DFT results

Crystal, Symmetry, Theory, Remark, Result
CdZn5S5Se, P3m1, DFT (PBEsol), -, unit cell volume (Z = 1) 247.0 Å³
BeCdSeTe, Pmm2, DFT (PBEsol), -, conventional cell volume (Z = 1) 98.93 Å³
yttrium phosphide Y2P, "R-3m, #166", r²SCAN+rVV10, -, "cell volume (hexagonal axes, Z = 3) 247.1 Å³"
AgCdZnGaS4, I-4, r²SCAN+rVV10, -, cell volume V (16 atoms) 345.4 Å³
aluminum tungsten nitride Al3WN5, "P1, #1", r2SCAN meta-GGA, -, unit-cell volume 112.8 Å³; number of atoms in the cell 9; volume per atom 12.53 Å³
KTl3O2F4, P21/m, DFT (PBE), -, volume of the conventional unit cell 358.0 Å³; number of formula units Z 2
intermetallic RuCo5, "P-62m, #189", HSE12, doubtful: the cell isn't fully relaxed, volume of the conventional unit cell 75.29 Å³; number of formula units Z 1
platinum silicide Pt2Si, "P63/mmc, #194", PET-OMat-S (machine-learned potential), -, volume of the conventional unit cell 91.00 Å³; number of formula units Z 2
gold tin telluride Au2SnTe3, "Imm2, #44", PET-OMAD-S (machine-learned potential), -, unit cell volume (Z = 2) 385.4 Å³
Te8Se, "C2, #5", DFT (PBEsol), -, cell volume V (Z = 2) 559.3 Å³
TlC2O2, "C2/m, #12", r²SCAN+rVV10, -, unit cell volume 299.0 Å³; number of atoms in the cell 20
iridium bromide IrBr3, "C2/m, #12", r²SCAN+rVV10, -, volume of the conventional unit cell 418.8 Å³; number of atoms in the cell 16